Calculated properties

According to r²SCAN, Ga6Ir4La (space group P-6m2, no. 187) has a CIE L* of 81, an a* (CIELAB colour) of 0.00, a colour coordinate b* of 5 and a metric chroma C*_ab of 5. At the r²SCAN level, GaZn2Mg (space group P4/mmm, no. 123) shows a CIE L* of 94, an a* (CIELAB colour) of -1, a colour coordinate b* of -1 and a metric chroma C*_ab of 1. According to r²SCAN, ordered HfGa0.5Al2.5 (space group Pbam, no. 55) has a CIE L* of 74, an a* (CIELAB colour) of 3, a colour coordinate b* of -4 and a metric chroma C*_ab of 5. At the r²SCAN level, InAgCa (space group Imm2, no. 44) shows a CIE L* of 84, an a* (CIELAB colour) of 0.00, a colour coordinate b* of 2 and a metric chroma C*_ab of 2. At the r²SCAN+rVV10 level, InY2P (space group R-3m, no. 166) shows a CIE L* of 71, an a* (CIELAB colour) of -1, a colour coordinate b* of 3 and a metric chroma C*_ab of 3. At the r²SCAN level, LaSc2Ru (space group P4/mmm) shows a CIE L* of 80, an a* (CIELAB colour) of -1, a colour coordinate b* of 8 and a metric chroma C*_ab of 8. At the r²SCAN level, CuIrHf4 (space group P4/mmm, no. 123) shows a CIE L* of 77, an a* (CIELAB colour) of -1, a colour coordinate b* of 1 and a metric chroma C*_ab of 2. At the r²SCAN level, Co3GaGe2 (space group P6/mmm) shows a CIE L* of 75, an a* (CIELAB colour) of 1, a colour coordinate b* of 6 and a metric chroma C*_ab of 6. According to r²SCAN, Al3Si (space group Pm-3m, no. 221) has a CIE L* of 96, an a* (CIELAB colour) of -2, a colour coordinate b* of -1 and a metric chroma C*_ab of 2. According to r²SCAN, Bi2PdZr6 (space group P-62m, no. 189) has a CIE L* of 77, an a* (CIELAB colour) of 2, a colour coordinate b* of 4 and a metric chroma C*_ab of 5. At the r²SCAN level, HfGe2 (space group Fddd) shows a CIE L* of 79, an a* (CIELAB colour) of 1, a colour coordinate b* of -1 and a metric chroma C*_ab of 2. At the r²SCAN level, Au4InBi (space group F-43m) shows a CIE L* of 76, an a* (CIELAB colour) of 0.00, a colour coordinate b* of -15 and a metric chroma C*_ab of 15.